Cs3NaV2Br9 (C2/m) / r2SCAN+U+rVV10 / E_form -1.60 eV per atom
Ba₃As₂ (I4̄2d) / r2SCAN+rVV10 / minimum Ba–As interatomic distance 3.19 Å
YAu₂Sn (P6₃/mmc) / DFT-r2SCAN / electronic density of states N(EF) with SO coupling 0.41 per eV per atom
V₂Se₉ (C2/c) / r2SCAN+rVV10 / hole effective mass along a direction 5° from [101] 2.7 m_e / hole effective mass along a direction 20° from [101̄] 10 m_e / hole effective mass along the b axis 17 m_e
PdSb (P21/m) / DFT-r2SCAN / plasma energy ħω_p 6.69 eV / root-mean-square Fermi velocity 8.45 ×10⁵ m/s / ρ·λ 10.1 ×10⁻¹⁶ Ω m² / minimum unscreened plasma frequency 5.62 eV / Drude plasma energy (maximum over directions) 7.48 eV / resistivity–mean free path product along the best axis 8.40 ×10⁻¹⁶ Ω m²
Sc₆PtZn₅ (Cmmm) / DFT-r2SCAN / imaginary part of the interband dielectric function at 0.5 eV 49 / imaginary part of the interband dielectric function at 0.75 eV 22 / imaginary part of the interband dielectric function at 1 eV 21 / imaginary part of the interband dielectric function at 1.25 eV 18 / imaginary part of the interband dielectric function at 1.5 eV 19 / imaginary part of the interband dielectric function at 2 eV 15
Zn11In3 (Immm) / DFT-r2SCAN / real part of the dielectric function at 633 nm -38 / imaginary dielectric function ε2(633 nm) 15
La₄MgIr (F4̄3m) / DFT-r2SCAN / elastic shear modulus 18.3 GPa / tensile modulus 48.6 GPa / Poisson ratio 0.33 / density ρ 6.85 g/cm3 / bulk modulus B 47.2 GPa / universal elastic anisotropy index 0.12
C₁₈H₈N₄O₂ (C2/m), at p = 6 GPa / r2SCAN+D4 / harmonic mean of the directional hole effective masses 1.537 m_e
Ga₂Si₂O₇ (P2₁/c), N-for-O substitution, 4e (0.1, 0.21, 0.31) / DFT-HSE06 (remark: further charges may be stable) / charge-state transition level (0/-1) referenced to the VBM 2.83 eV / charge-state transition level (0/-1) under the CBM 3.00 eV
amorphous (La₂O₃)₀.₂₅₈(TiO₂)₀.₄₀₃(HfO₂)₀.₃₄ / r2SCAN+rVV10 (remark: a learned potential made the glass) / density ρ 6.38 g/cm3
ordered Sc₀.₂₅Ga₀.₇₅N (Cm), Mg-for-Sc substitution, under the most favorable growth conditions for the defect / r2SCAN with HSE06 band edges (remark: further charges may be stable) / midgap formation energy -0.02 eV